Calculated properties

According to r²SCAN, ordered KTa0.5Nb0.5O3 in P4/mmm has a unit-cell volume (10 atoms) of 127.4 Å³.
According to PET-OMat-S (machine-learned potential), Hf2FeIr3 in Cmmm has a conventional cell volume (Z = 2) of 191.5 Å³.
According to r²SCAN+SOC, SrMgAgZn in R3m has a unit-cell volume (hexagonal axes) of 311.7 Å³, a number of atoms in the cell of 12 and a volume per atom of 25.97 Å³.
At the MACE-MPA-0 (machine-learned potential) level, GeSnO4 in F-43m shows a unit cell volume of 613.1 Å³ and a number of formula units Z of 4.
According to r²SCAN+rVV10, ZrN2O5 in P-1 has a unit cell volume (64 atoms) of 952.3 Å³.
According to r²SCAN, Pd3Sn2P in Cmc2_1 has a conventional cell volume (24 atoms) of 437.3 Å³.
At the HSE06 level, Pd8CdGa3 in P1 shows a unit cell volume of 182.7 Å³ and a number of formula units Z of 1.
According to PET-OMat-S (machine-learned potential), Cd4SSe2Te in I-4 has a unit cell volume of 486.7 Å³, a number of formula units Z of 2 and a volume per atom of 30.42 Å³.
At the PET-OMAD-S (machine-learned potential) level, YScAlN3 in Imm2 shows a volume of the unit cell of 136.7 Å³ and a number of formula units Z of 2.
According to r²SCAN, Al4BAs3Bi2 in R3m has a conventional cell volume (hexagonal axes) of 737.6 Å³, a number of formula units Z of 3 and a volume per atom of 24.59 Å³.
According to PBE, SrHf(BO3)2 in R-3 has a volume of the unit cell (hexagonal axes) of 374.4 Å³ and a number of formula units Z of 3.
According to HSE06+D3, nitrosonium tetrafluoroborate ((NO)(BF4)) in P2_12_12_1 has a unit cell volume of 341.3 Å³ and a number of atoms in the cell of 28.
According to r²SCAN, potassium trifluorostannate(II) (KSnF3) in Pnma has a volume of the conventional unit cell (20 atoms) of 381.2 Å³.
At the r²SCAN level, Ca2NiCuSn4 in Amm2 shows a unit cell volume (Z = 2) of 374.2 Å³.
At the PBE+U level, Gd2Au2Cu4As5 in I4/mmm shows a unit cell volume of 487.0 Å³ and a number of formula units Z of 2.
At the r²SCAN+rVV10 level, SrLaSn2As in P2_1/m shows a cell volume (Z = 2) of 311.8 Å³.
According to PBEsol, FeCo5 in P-62m has a conventional cell volume of 63.03 Å³, a number of formula units Z of 1 and a volume per atom of 10.50 Å³.
According to PBE+D3, Ni3P in I-4 has a cell volume of 339.2 Å³, a number of atoms in the cell of 32 and a volume per atom of 10.60 Å³.
According to r²SCAN, vanadium nitride (VN) in P-62m has a conventional cell volume of 55.14 Å³ and a number of formula units Z of 3.
At the AM05 level, Y3NiAl3Ge2 in P-62m shows a unit-cell volume (Z = 1) of 169.0 Å³ and a volume per atom of 18.78 Å³.
At the BEEF-vdW level, NbPt3 in Pm-3m shows a unit cell volume of 64.70 Å³, a number of formula units Z of 1 and a volume per atom of 16.18 Å³.
According to r²SCAN, La2Ti2Ge2O11 in C2/m has a cell volume V (Z = 2) of 394.4 Å³.
According to PBE, Sr2CoSbO6 in P-1 has a cell volume of 128.9 Å³, a number of formula units Z of 1 and a volume per atom of 12.89 Å³.
According to r²SCAN+rVV10, Y2Cu2Te in P-6m2 has a volume of the unit cell (5 atoms) of 114.4 Å³.
According to r²SCAN, CaLaCuTe3 in P2_1/m has a unit-cell volume of 384.7 Å³ and a number of formula units Z of 2.
At the r²SCAN level, Ba2BeN2 in I4/mmm shows a unit cell volume (Z = 2) of 204.2 Å³.
According to r²SCAN, Li3AgNp2S6 in C2/m has a unit cell volume of 482.2 Å³, a number of formula units Z of 2 and a volume per atom of 20.09 Å³.
At the MACE-MPA-0 (machine-learned potential) level, Ru6PdNiSi4 in Pm shows a unit cell volume (Z = 1) of 156.0 Å³ and a volume per atom of 13.00 Å³.
At the r²SCAN+U level, NaFe2F6 in P2 shows a conventional cell volume (18 atoms) of 224.5 Å³.
According to LDA, AlGa2N3 in P-3m1 has a volume of the conventional unit cell of 52.97 Å³, a number of formula units Z of 1 and a volume per atom of 8.828 Å³.
According to GAM, In3AlAs2Sb2 in Pmm2 has a conventional cell volume of 261.5 Å³ and a number of formula units Z of 1.
According to HSE06, Ti3Cu4Ge2 in P-62m has a cell volume (Z = 1) of 126.8 Å³ and a volume per atom of 14.09 Å³.